Simulation summary

hybrid DFT (HSE06) run on HfMgN₂ (R3̄m, #166) finished: cell volume per atom = 11.2 A^3/atom
DFT (r2SCAN) run on CsZn4Sb3 (R-3c) finished: formation enthalpy = -0.19 eV atom⁻¹
DFT (LDA) run on Pt2SSe3 (Cm), sheet, 1 layer finished: cleaving energy = 0.47 J/m^2
derived from perturbation theory for the dielectric response (r2SCAN) run on NaSbTe₂ (R3̄m, #166) finished: maximum refractive index n over all polarization directions = 4.16, average Sb BEC = 5.40 e